Calculated properties

When HoAu3 (space group Pmmn) is calculated with r2SCAN0, the unit cell volume (Z = 2) is 154.9 Å³.